Simulation summary

- YScN2 (C2), -2% equibiaxial strain in (010): DFT-r2SCAN V/N 12.7 Å^3/atom
- Cs2Gd7SiCl18 (R-3): r2SCAN+rVV10 V/N 29.0 Å^3/atom
- Ca2UH8 (Immm): DFT-r2SCAN V/N 10.0 Å^3/atom
- Li2BiCo3O8 (R-3m): r2SCAN+U V/N 10.1 Å^3/atom